## tetragonal Cs2RbIrO4 (I-4m2)
DFT-r2SCAN results
magnitude of m_s(Ir) with SOC: 0.63 μB
magnitude of m_s(O) with SOC: 0.20 μB

## orthorhombic ScFeRh2Sb2 (Pmn21)
DFT-r2SCAN results
magnitude of m_s(Fe) with SOC: 3.24 μB
total spin moment M_spin with spin–orbit coupling (SOC): 3.05 μB per formula unit

## monoclinic Rb2SrPuBr8 (P2/m)
r2SCAN+rVV10 results
magnitude of m_s(Pu) with SOC: 3.81 μB

## Sr2CuIrO6 (I4/m)
DFT-r2SCAN results
magnitude of m_s(Cu) with SOC: 0.61 μB
magnitude of m_s(Ir) with SOC: 1.03 μB

## tetragonal VPt2Au (P4/mmm)
DFT-r2SCAN results
magnitude of m_s(V) with SOC: 1.13 μB

## Sr2UMoO6 (P21/c)
r2SCAN+U results
magnitude of m_s(U) with SOC: 0.91 μB
magnitude of m_s(Mo) with SOC: 1.71 μB
total spin moment M_spin with spin–orbit coupling (SOC): 3.94 μB per formula unit

## tetragonal RaSrCu2O4 (P4/mmm)
r2SCAN+U results
magnitude of m_s(Cu) with SOC: 0.52 μB

## rhombohedral Sr2Am(PO4)2 (R-3m)
DFT-r2SCAN results
magnitude of m_s(Am) with SOC: 6.26 μB
total spin moment M_spin with spin–orbit coupling (SOC): 6.87 μB per formula unit